DFT results

compound  space group  system  method  result
BGaP2  P-4m2, no. 115  -  PET-OMAD-S (machine-learned potential)  formation energy -0.22 eV/atom
(010)-oriented nitrate of potash phase IV surface  -  5.3 Å film  PBEsol+D3  γ_surf 0.38 J/m^2
Fe2CoPdN  P4/mmm, no. 123  double counting: fixed, kelvin: 600  PBEsol+DMFT at 600 K with a fixed double counting, paramagnetic  DMFT-calculated electronic gap of the paramagnet 0.0 eV; maximum persistent local moment μ_loc (one Cartesian component, paramagnetic DMFT) 2.3 Bohr magnetons; largest DMFT instantaneous on-site magnetic moment (z component) 2.66 Bohr magnetons
ScInN2  R-3m, no. 166  -  DFT-LDA  lowest optical phonon frequency at Γ (imaginary shown as negative) 137.3 1/cm
GdPt3Ge  P4mm, no. 99  -  r2SCAN meta-GGA  ρ_calc 14.42 g/cm^3; E_hull (compound itself excluded from the hull) -14 meV atom⁻¹; E_coh per atom 5.96 eV/atom; DOS at E_F 0.41 per eV per atom
half-Heusler TiPtSn  F-43m  -  PET-OMAD-S (machine-learned potential)  B_0 143 GPa
La2Ti3O9  P-3c1, no. 165  -  r2SCAN meta-GGA  formation energy -3.53 eV/atom
Ru2Rh3  P-3m1, no. 164  -  r2SCAN meta-GGA  B_0 302 GPa